1. sulvanite Cu3NbSe4 (space group P-43m): PET-MAD-S 1.6 (machine-learned potential) unit-cell volume 182.3 Å³, number of atoms in the cell 8
2. Gd1 O3 Y1 (space group P3m1, No. 156): SevenNet-l3i5 (machine-learned potential) unit-cell volume (Z = 1) 71.05 Å³, volume per atom 14.21 Å³
3. Ag3 Pt1 (space group I4/mmm, No. 139): r2SCAN meta-GGA unit-cell volume 133.2 Å³, number of atoms in the cell 8
4. alpha-CsSb: r2SCAN meta-GGA unit-cell volume (16 atoms) 773.1 Å³, volume per atom 48.32 Å³
5. Sr6Ca7H26 (space group C2/m): r2SCAN meta-GGA unit-cell volume 1168 Å³, number of formula units Z 2
6. Ge1 Pt4 Sn1 (space group P6̄m2, No. 187): DFT (PBEsol) unit-cell volume (6 atoms) 96.19 Å³
7. Al2 As2 Ga1 P1 (space group Cm, No. 8): DFT (PBEsol) unit-cell volume 263.9 Å³, number of atoms in the cell 12, volume per atom 21.99 Å³
8. Al1 Ca1 Ga1 Ir1 (space group R3m, No. 160): DFT (PBEsol) unit-cell volume (hexagonal axes) 245.6 Å³, number of formula units Z 3
9. Ga2 Mo1 Sc1 (space group Pmm2, No. 25): SCAN unit-cell volume (4 atoms) 67.74 Å³
10. Cu2 Sr3 (space group R3̄, No. 148): r2SCAN meta-GGA unit-cell volume (hexagonal axes, 45 atoms) 1501 Å³
11. B2 Co3 Sc1 (space group P6/mmm, No. 191): r2SCAN meta-GGA unit-cell volume 60.36 Å³, number of formula units Z 1, volume per atom 10.06 Å³
12. Hf3Nb2Os4Pd (space group P4/mmm): r2SCAN meta-GGA unit-cell volume 168.5 Å³, number of atoms in the cell 10